rev-vdW-DF2 gives zinc-blende CdS (F-43m) a volume of the conventional unit cell (8 atoms) of 203.2 Å³. r²SCAN+D3(BJ) gives trigonal hafnium tin telluride HfSnTe₄ (P3m1, No. 156) a volume of the conventional unit cell of 193.6 Å³ and a number of formula units Z of 1. PET-OMAD-S (machine-learned potential) predicts that AuPd<sub>2</sub>Sr<sub>3</sub>Ba (R3m, No. 160) has a volume of the conventional unit cell (hexagonal axes) of 626.4 Å³ and a number of atoms in the cell of 21. MACE-MPA-0 (machine-learned potential) predicts that WMoAgAl9 (P312) has a volume of the conventional unit cell of 183.1 Å³ and a number of formula units Z of 1. r²SCAN+rVV10 predicts that PdMgTe (F-43m, No. 216) has a volume of the conventional unit cell of 254.3 Å³, a number of formula units Z of 4 and a volume per atom of 21.19 Å³. DFT-r2SCAN gives Ta4Ru (I4/m) a volume of the conventional unit cell (Z = 2) of 170.1 Å³. PBE+U gives BaEuSnS4 (P21/c) a volume of the conventional unit cell of 790.7 Å³, a number of atoms in the cell of 28 and a volume per atom of 28.24 Å³. PBE+U predicts that V<sub>2</sub>PbSr<sub>3</sub>O<sub>9</sub> (P-62c, No. 190) has a volume of the conventional unit cell (Z = 2) of 450.6 Å³. DFT-r2SCAN predicts that RhNiGe (Pnma, No. 62) has a volume of the conventional unit cell (12 atoms) of 153.5 Å³. BLYP gives HfAgSi2 (P4/nmm) a volume of the conventional unit cell (8 atoms) of 143.7 Å³. DFT (LDA) gives ReMoTe<sub>4</sub> (P-6m2, No. 187) a volume of the conventional unit cell of 142.4 Å³, a number of formula units Z of 1 and a volume per atom of 23.74 Å³. DFT-r2SCAN predicts that Al<sub>4</sub>ZnNi<sub>2</sub>Ti (I4/mmm, No. 139) has a volume of the conventional unit cell (16 atoms) of 216.3 Å³ and a volume per atom of 13.52 Å³. DFT-r2SCAN predicts that CsAgCl2 (C2/c) has a volume of the conventional unit cell (16 atoms) of 517.4 Å³. DFT-r2SCAN predicts that Eu<sub>2</sub>CaTe<sub>3</sub> (P-3m1, No. 164) has a volume of the conventional unit cell (6 atoms) of 206.6 Å³ and a volume per atom of 34.44 Å³. DFT-r2SCAN gives CrS (C2/c) a volume of the conventional unit cell (Z = 4) of 133.4 Å³ and a volume per atom of 16.68 Å³. DFT-PBEsol predicts that NiPdCo<sub>4</sub> (Cm, No. 8) has a volume of the conventional unit cell of 134.5 Å³ and a number of formula units Z of 2.